Simulation summary

DFT-HSE06 run on Al3In3P2N3Sb (Pmm2), +1% biaxial strain in the (100) plane, other dimensions held finished: average DOS within approximately ±0.4 eV of the Fermi level = 0.161 states/eV per atom
DFT-PBEsol run on Hf2Ni4ZnGa (P312) finished: average DOS within approximately ±0.4 eV of the Fermi level = 0.594 states/eV per atom, total-energy difference E − E(ordered P-3m1) = 0.028 meV per atom
DFT (LDA) run on Fe3Co3Ni4 (P3m1) finished: average DOS within approximately ±0.4 eV of the Fermi level = 1.375 states/eV per atom, degree of spin polarisation around EF = -18.91 %, maximum site-projected spin moment = 2.110 Bohr magnetons
DFT-HSE06 run on InAlS2 (I4/mcm, No. 140), neutral sulfur-site vacancy, supercell size: 32 atoms finished: average DOS within approximately ±0.4 eV of the Fermi level = 0.046 states/eV per atom
WC run on MnTi2Se4 (C2/m, No. 12), collinear up-up-down state finished: average DOS within approximately ±0.4 eV of the Fermi level = 0.609 states/eV per atom, degree of spin polarisation around EF = -4.71 %, maximum site-projected spin moment = 3.777 Bohr magnetons, E − E(FM start) = 33.75 meV per Mn atom
r2SCAN+rVV10 run on BaCaNi4Ge2 (P-6m2), Pt substituting for Ni (6-fold site), 1 in 16 finished: average DOS within approximately ±0.4 eV of the Fermi level = 0.586 states/eV per atom
DFT-PBEsol run on Sc6Ru4FeCo (Pmma), 2 + 2 superlattice finished: average DOS within approximately ±0.4 eV of the Fermi level = 0.900 states/eV per atom, degree of spin polarisation around EF = -26.81 %, maximum site-projected spin moment = 1.809 Bohr magnetons
DFT-PBEsol run on HfNb3Co8Al4 (Pm-3m) finished: average DOS within approximately ±0.4 eV of the Fermi level = 0.578 states/eV per atom, degree of spin polarisation around EF = 19.35 %, maximum site-projected spin moment = 0.912 Bohr magnetons
DFT-r2SCAN run on Ru5PtAl6 (C2/m) finished: average DOS within approximately ±0.4 eV of the Fermi level = 0.602 states/eV per atom, frequency of the highest optical mode at Γ in the computed cell = 356.2 cm-1, ΔE_mix vs. Pm-3m RuAl and Pm-3m PtAl = -76.61 meV per atom
DFT-r2SCAN run on Ir3InB (Pm-3m), neutral B vacancy, 40-atom cell finished: average DOS within approximately ±0.4 eV of the Fermi level = 0.394 states/eV per atom
DFT (LDA) run on Cu5Au5Sn2 (P21, No. 4), superlattice with 2/2 periodicity finished: average DOS within approximately ±0.4 eV of the Fermi level = 0.287 states/eV per atom
r2SCAN+SOC run on A15 Mo3Pt (Pm-3n, No. 223), niobium at the molybdenum position, on 1 of 24 sublattice sites finished: average DOS within approximately ±0.4 eV of the Fermi level = 0.961 states/eV per atom
DFT-PBEsol run on Sn3Pb3Si4Ge2 (Cm) finished: average DOS within approximately ±0.4 eV of the Fermi level = 0.090 states/eV per atom, frequency of the highest optical mode at Γ in the computed cell = 365.5 cm-1, ΔE_mix vs. Imm2 Sn3Si2Ge and Imm2 Pb3Si2Ge = 9.043 meV per atom
DFT-r2SCAN run on Sc6Ru5Co (Immm) finished: average DOS within approximately ±0.4 eV of the Fermi level = 0.778 states/eV per atom
r2SCAN+D3(BJ)-ATM run on MgHfZrIn3 (I4/mmm, No. 139) finished: average DOS within approximately ±0.4 eV of the Fermi level = 0.472 states/eV per atom
DFT-HSE06 run on Ta2VRu5 (Pbam, No. 55), titanium at the vanadium position, on 1 of 4 sublattice sites finished: average DOS within approximately ±0.4 eV of the Fermi level = 0.332 states/eV per atom
r2SCAN+SOC run on Mg9InSn2 (P4/mmm) (remark: doubtful) finished: average DOS within approximately ±0.4 eV of the Fermi level = 0.328 states/eV per atom
GFN1-xTB (tight binding) run on corundum-type titanium(III) oxide (R-3c, No. 167) finished: average DOS within approximately ±0.4 eV of the Fermi level = 1.627 states/eV per atom
DFT-PBEsol run on SnTe3 (P4/mmm, No. 123) finished: average DOS within approximately ±0.4 eV of the Fermi level = 0.474 states/eV per atom
r2SCAN-L run on HfTi3Al2C2 (P3m1, No. 156), neutral titanium-site vacancy (site 1 of 3), supercell size: 32 atoms finished: average DOS within approximately ±0.4 eV of the Fermi level = 0.542 states/eV per atom
DFT (LDA) run on Mn2PtNi9 (Cmmm, No. 65) finished: average DOS within approximately ±0.4 eV of the Fermi level = 1.458 states/eV per atom, degree of spin polarisation around EF = -10.45 %, maximum site-projected spin moment = 3.169 Bohr magnetons
optB86b-vdW run on SrCu2O3 (Cmmm, No. 65) finished: average DOS within approximately ±0.4 eV of the Fermi level = 0.305 states/eV per atom
optB88-vdW run on Pt2Ni2GeSi (P4mm, No. 99), neutral germanium antisite on the nickel site, supercell size: 24 atoms finished: average DOS within approximately ±0.4 eV of the Fermi level = 0.411 states/eV per atom
r2SCAN+rVV10 run on V2Mo2SeTe7 (P3m1, No. 156) finished: average DOS within approximately ±0.4 eV of the Fermi level = 0.230 states/eV per atom, degree of spin polarisation around EF = 2.93 %, maximum site-projected spin moment = 1.169 Bohr magnetons